First-principles data

- Mn4Co2SiGe in P-4m2: PET-OMat-S (machine-learned potential) (remark: without LO-TO splitting) ω_max(Γ) 334 cm-1